Computed values

When an isolated sheet of rhombohedral SbSe<sub>2</sub> [R-3m] (1 layer) is calculated with r2SCAN+D3(BJ), the cleavage energy E<sub>cl</sub> is 0.4 J/m2.
We ran DFT (LDA) on a sheet of NbS2 [P-6m2] (3 layers) and found that its cleavage energy E<sub>cl</sub> is 0.3 J/m2.
When an isolated sheet of rhombohedral SnMgSi<sub>2</sub>O<sub>6</sub> [R3] (3 layers) is calculated with rev-vdW-DF2, the cleavage energy E<sub>cl</sub> is 0.3 J/m2.
When an isolated sheet of monoclinic Mo<sub>2</sub>Sn<sub>2</sub>S<sub>5</sub>Se<sub>3</sub> [Cm] (2 layers) is calculated with r2SCAN+D3(BJ), the cleavage energy E<sub>cl</sub> is 0.4 J/m2.